Computed values

* ReB2-type RuB2 [P63/mmc]: r²SCAN Ru 4d electron count per atom (filled states) 7.0, occupied Ru 4d band center relative to the Fermi level -4.52 eV, B 2p electron count per atom (filled states) 2.4, occupied B 2p band center relative to the Fermi level -5.89 eV
* tetragonal Bi1 Sr5 Zn2 [I4/mcm]: r²SCAN unscreened plasma frequency 2.13 eV, root-mean-square Fermi velocity 2.90 ×10⁵ m/s, ρλ 36.1 ×10⁻¹⁶ Ω m², ħω_p,min 1.50 eV, largest principal plasma frequency 2.38 eV, ρλ product along the best axis 31.0 ×10⁻¹⁶ Ω m²
* Pt (110) on SrAl₄O₇ (001): r2SCAN+rVV10 minimum interfacial distance 2.00 Å, potential step due to the interface dipole 0.252 eV
* SiC₂N₄ (111) on HfS₂ (0001): r2SCAN+rVV10 work of separation 0.67 J/m^2, minimum interfacial distance 2.05 Å, potential step due to the interface dipole -0.72 eV
* rhombohedral Cu3 In2 K1 P2 [R-3m]: PBEsol lowest zone-center optical phonon frequency (negative if imaginary) 41.84 1/cm
* orthorhombic Ge1 Nb1 Pt1 [Pnma]: r²SCAN Nb-site Vzz 2.50 ×10²¹ V/m², ηQ(Nb) 0.48, magnitude of the Nb quadrupole coupling constant 19.3 MHz, highest ν_NQR(Nb) 3.16 MHz, Ge-site Vzz 2.36 ×10²¹ V/m²
* tetragonal Ca2 Si1 Te4 [I-42m]: PBEsol+SOC (remark: doubtful: it includes the strain energy of another functional's geometry) formation energy per atom -0.72 eV per atom
* tetragonal Ba3 Ca1 Se4 [P4/mmm]: PBEsol bulk modulus 42 GPa
* Hf3ZrC4 [P4/mmm]: WC electronic DOS in a window of about ±0.2 eV centered on the Fermi energy 0.144 states/eV per atom
* triclinic C₁₆H₁₂MnN₂O₄ [P-1]: r2SCAN+rVV10 spacing between the uppermost valence band and the next one of like spin 0.10 eV
* orthorhombic In3 S4 [Cmmm]: LDA (remark: without LO-TO splitting) highest Γ-point phonon frequency 288 1/cm
* triclinic Mn(C₃H₆O)₂(SCN)₂ [P-1]: r2SCAN+rVV10 mean-field ordering temperature 105 K, Curie-Weiss temperature θCW -105 K, total magnon bandwidth W_mag 11 meV, maximum spin wave speed c_max 9.4 km s⁻¹, magnon velocity (minimum) 0.35 km s⁻¹